Computed values

We ran r²SCAN on Ag₂Sc₂HfS₆ in P3̄1m, trigonal and found that its Vzz at the Hf nucleus is -1.59 ×10²¹ V/m², its asymmetry parameter of the electric field gradient at Hf is 0.01, its Hf NQCC (absolute value) is 129 MHz, its highest zero-field quadrupole resonance frequency of the Hf nuclei is 27.7 MHz, its Vzz at the S nucleus is -3.19 ×10²¹ V/m² and its asymmetry parameter of the electric field gradient at S is 0.40. When BaAg2SiSe2S2 in C2 is calculated with r²SCAN+rVV10, the Vzz at the Si nucleus is 1.05 ×10²¹ V/m², the asymmetry parameter of the electric field gradient at Si is 0.39, the Vzz at the Se nucleus is 22.0 ×10²¹ V/m², the asymmetry parameter of the electric field gradient at Se is 0.82, the Vzz at the S nucleus is 9.41 ×10²¹ V/m² and the asymmetry parameter of the electric field gradient at S is 0.81. We ran r²SCAN on Ta₃Nb₄Ni₆ in R3̄m, rhombohedral and found that its Vzz at the Ni nucleus is 0.97 ×10²¹ V/m², its asymmetry parameter of the electric field gradient at Ni is 0.41, its Ni NQCC (absolute value) is 3.80 MHz and its highest zero-field quadrupole resonance frequency of the Ni nuclei is 1.95 MHz. When KVOBr₄ in C2, monoclinic is calculated with r²SCAN+rVV10, the Vzz at the K nucleus is -0.29 ×10²¹ V/m², the asymmetry parameter of the electric field gradient at K is 0.63, the K NQCC (absolute value) is 0.428 MHz, the highest zero-field quadrupole resonance frequency of the K nuclei is 0.228 MHz, the Vzz at the V nucleus is -3.65 ×10²¹ V/m² and the asymmetry parameter of the electric field gradient at V is 0.41. We ran r²SCAN on NaLi₂CuS₂ in Ibam, orthorhombic and found that its Vzz at the S nucleus is 5.06 ×10²¹ V/m², its asymmetry parameter of the electric field gradient at S is 0.15, its S NQCC (absolute value) is 8.48 MHz and its highest zero-field quadrupole resonance frequency of the S nuclei is 4.26 MHz. When Sr₆PdAg₂ in P2₁/c, monoclinic is calculated with r²SCAN, the Vzz at the Pd nucleus is 1.47 ×10²¹ V/m², the asymmetry parameter of the electric field gradient at Pd is 0.81, the Pd NQCC (absolute value) is 23.5 MHz, the highest zero-field quadrupole resonance frequency of the Pd nuclei is 6.42 MHz, the Vzz at the Ag nucleus is 3.31 ×10²¹ V/m² and the asymmetry parameter of the electric field gradient at Ag is 0.89. When CaMg2Cu9 in P63/mmc is calculated with r²SCAN, the Vzz at the Ca nucleus is 1.69 ×10²¹ V/m², the asymmetry parameter of the electric field gradient at Ca is 0.00, the Ca NQCC (absolute value) is 1.67 MHz, the highest zero-field quadrupole resonance frequency of the Ca nuclei is 0.357 MHz, the Vzz at the Mg nucleus is 0.12 ×10²¹ V/m² and the asymmetry parameter of the electric field gradient at Mg is 0.00. When La₂Pd₃GeSi₄ in P4̄m2, tetragonal is calculated with r²SCAN, the Vzz at the La nucleus is -5.04 ×10²¹ V/m², the asymmetry parameter of the electric field gradient at La is 0.72, the La NQCC (absolute value) is 25.1 MHz, the highest zero-field quadrupole resonance frequency of the La nuclei is 5.09 MHz, the Vzz at the Ge nucleus is -11.6 ×10²¹ V/m² and the asymmetry parameter of the electric field gradient at Ge is 0.00. When Ca2Au6Si3 in P-62m is calculated with r²SCAN, the Vzz at the Ca nucleus is 1.22 ×10²¹ V/m², the asymmetry parameter of the electric field gradient at Ca is 0.00, the Ca NQCC (absolute value) is 1.21 MHz, the highest zero-field quadrupole resonance frequency of the Ca nuclei is 0.259 MHz, the Vzz at the Si nucleus is 1.03 ×10²¹ V/m² and the asymmetry parameter of the electric field gradient at Si is 0.32. We ran r²SCAN+rVV10 on Y4BBr6 in C2/c and found that its Vzz at the B nucleus is -0.12 ×10²¹ V/m², its asymmetry parameter of the electric field gradient at B is 0.98, its B NQCC (absolute value) is 0.119 MHz and its highest zero-field quadrupole resonance frequency of the B nuclei is 0.068 MHz. When MnFe₅ in Cmmm, orthorhombic is calculated with r²SCAN, the Vzz at the Mn nucleus is 0.14 ×10²¹ V/m², the asymmetry parameter of the electric field gradient at Mn is 0.38, the Mn NQCC (absolute value) is 1.08 MHz and the highest zero-field quadrupole resonance frequency of the Mn nuclei is 0.316 MHz. We ran r²SCAN on SrAl₂GeO₆ in C2/c, monoclinic and found that its Vzz at the Sr nucleus is -9.03 ×10²¹ V/m², its asymmetry parameter of the electric field gradient at Sr is 0.34, its Sr NQCC (absolute value) is 66.6 MHz, its highest zero-field quadrupole resonance frequency of the Sr nuclei is 11.0 MHz, its Vzz at the Al nucleus is 1.43 ×10²¹ V/m² and its asymmetry parameter of the electric field gradient at Al is 0.68.